Simulation summary

monoclinic K2La6OsI12 (space group P2_1/c), 189Os Mössbauer spectroscopy
functional: r²SCAN+rVV10
isomer shift against a source of ¹⁸⁹Ir (Os): -3.08 mm/s

monoclinic SrOs2O8 (space group C2/m), 189Os Mössbauer spectroscopy
functional: r²SCAN+rVV10
isomer shift against a source of ¹⁸⁹Ir (Os): -2.48 mm/s

orthorhombic CsSr2OsO5 (space group Immm), 189Os Mössbauer spectroscopy
functional: r2SCAN
isomer shift against a source of ¹⁸⁹Ir (Os): 0.12 mm/s

hexagonal Y10OsAl3 (space group P6_3/mmc), 189Os Mössbauer spectroscopy
functional: r2SCAN
isomer shift against a source of ¹⁸⁹Ir (Os): -2.44 mm/s